DFT results

GGA-PBEsol run on Sr2CdBi2 [Cmc21] finished: volume of the unit cell = 682.7 Å³, number of atoms in the cell = 20, volume per atom = 34.14 Å³
rev-vdW-DF2 run on AlB3N3P [Imm2] finished: volume of the unit cell = 183.0 Å³, number of formula units Z = 2
r²SCAN run on MnCoPt6 [C2/m] finished: unit cell volume = 236.6 Å³, number of atoms in the cell = 16
HSE run on ZrNbMn4 [P-3m1] (remark: doubtful: the cells may be in different spin or electronic states, so their differences needn't come from the stated change) finished: conventional cell volume = 206.8 Å³, number of atoms in the cell = 12